Simulation summary

When inverse Heusler Fe₂RhSi is calculated with r2SCAN meta-GGA, the net moment is 1.3 μB/atom.
We ran DFT (PBEsol) on HoSb₂O₄I in P4/mmm, No. 123 and found that its net moment is 0.5 μB/atom.
When Mn₂CrGeS₆ in R3, No. 146 (uniaxial [0001] strain of +4.5%) is calculated with SOGGA11, the net moment is 0.6 μB/atom.
We ran r2SCAN+D4 on Bi₃MoO₆Cl₃ in P2₁/m, No. 11 and found that its net moment is 0.0 μB/atom.
We ran r2SCAN meta-GGA on Ir₂Co₅NiGe₄ in Fmm2, No. 42 and found that its net moment is 0.6 μB/atom.
When GdVO4 in I41/amd is calculated with r2SCAN meta-GGA, the net moment is 1.2 μB/atom.
We ran r2SCAN meta-GGA on ZnBeAlSi₂BN₆ in P1, No. 1 and found that its net moment is 0.0 μB/atom.
We ran r2SCAN+U on FrMn(SeO₄)₂ in C2/m, No. 12 and found that its net moment is 0.0 μB/atom.
When Ce3Pd3Bi4 in I-43d is calculated with AM05, the net moment is 0.0 μB/atom.
We ran r2SCAN+rVV10 on CsZnInTe₃ in C2/c, No. 15 and found that its net moment is 0.0 μB/atom.
When Fe₃As in P6₃/mmc, No. 194 is calculated with HSE03, the net moment is 2.1 μB/atom.
When Fe₃GaPb₂ in P6/mmm, No. 191 is calculated with HSE06 hybrid DFT, the net moment is 0.0 μB/atom.
We ran r2SCAN meta-GGA on AgCuPd₂F₈ in P1̄, No. 2 and found that its net moment is 0.2 μB/atom.
When Li₂LaPuSe₄ in P2/m, No. 10 is calculated with r2SCAN+rVV10, the net moment is 0.0 μB/atom.
We ran r2SCAN meta-GGA on BiGaO₃ in Pm3̄m, No. 221 and found that its net moment is 0.0 μB/atom.
We ran DFT (PBEsol) on CoInO₄ in P2₁/c, No. 14 (same cell size and shape as IrInO₄) and found that its net moment is 0.3 μB/atom.
We ran r2SCAN meta-GGA on BaZnSbTe₄ in P2/c, No. 13 and found that its net moment is 0.0 μB/atom.
When KNb₆Te₈ in P3̄, No. 147 is calculated with r2SCAN+rVV10, the net moment is 0.0 μB/atom.
We ran r2SCAN meta-GGA on Zr₂MnFe₃ in R3̄m, No. 166 and found that its net moment is 1.2 μB/atom.
We ran HSE06 hybrid DFT on ZnBe2Te3 in Cc and found that its net moment is 0.0 μB/atom.
When magnesium tungstate (MgWO₄) in C2/m, No. 12 is calculated with r2SCAN+U, the net moment is 0.0 μB/atom.
When SrZn₂N₂ in P3̄m1, No. 164 is calculated with r2SCAN meta-GGA, the net moment is 0.0 μB/atom.
When BaCo2(AsO4)2 in P-1 is calculated with r2SCAN+U, the net moment is 0.0 μB/atom.
When nickel metavanadate (NiV₂O₆) in C2/c, No. 15 is calculated with r2SCAN+U, the net moment is 0.2 μB/atom.